Computed values

With MACE-MPA-0 (machine-learned potential), we obtain for Y2SeO6 (I-42m) an E_f of -2.43 eV per atom.

Calculations on Zr5Si2Bi (I4/mcm) with r²SCAN yield a lowest plasma frequency ωp along any direction of 2.30 eV, an intraband plasma frequency maximised over crystal directions of 2.64 eV, a plasma energy along the a direction of 2.30 eV, an unscreened plasma frequency along b of 2.30 eV, an ωp (E ∥ c) of 2.64 eV and a √⟨v_F²⟩ of 2.39 10⁵ m/s.

With r²SCAN, we obtain for V3C2 (Cmcm) an Im ε_inter at ħω = 0.5 eV of 57, an Im ε_inter at ħω = 0.75 eV of 49, an Im ε_inter at ħω = 1 eV of 44, an Im ε_inter at ħω = 1.25 eV of 37, an Im ε_inter at ħω = 1.5 eV of 33 and an Im ε_inter at ħω = 2 eV of 24.

With r2SCAN + SOC, we obtain for hexagonal zinc telluride (P63mc) an undoped electrical conductivity over relaxation time at 900 K of 0.00014 ×10¹⁸ per Ω m s.